Within HSE06 with spin–orbit coupling, p-type carriers in rhombohedral MgSnO₃ (R3c, no. 161) is found to have a thermoelectric power (TEP) at 300 K with doping of 1e+18 per cubic centimetre of 755 μV K⁻¹, a thermoelectric power (TEP) at 300 K with doping of 1e+19 per cubic centimetre of 557 μV K⁻¹, a thermoelectric power (TEP) at 300 K with doping of 1e+20 per cubic centimetre of 360 μV K⁻¹ and a thermoelectric power (TEP) at 300 K with doping of 1e+21 per cubic centimetre of 174 μV K⁻¹.
N incorporated on the O sublattice (N_O) in rhombohedral Bi₆TeO₁₂ (R3̄, no. 148) (site (0.04, 0.17, 0.88), multiplicity 18, Wyckoff letter f) was studied in r2SCAN+rVV10 with HSE06 band edges, where its transition level ε(0/+) measured from the VBM equals 0.74 eV, its donor ionization energy (0/+) equals 2.79 eV, its acceptor ionization energy (-/0) equals 1.20 eV and its transition level ε(-/0) measured down from the CBM equals 2.33 eV.
monoclinic ScV₅Si₅ (C2/m, no. 12) was studied in DFT (r2SCAN), where its N(EF) equals 0.53 per eV per atom.
a TiO₂(110) [P4₂/mnm]/cubic CuI(110) stack was studied in r2SCAN+rVV10, where its ideal work of separation (W_sep) equals 0.231 J/m², its shortest interatomic distance across the interface equals 2.00 Å and its dipole potential step across the interface equals 0.272 eV.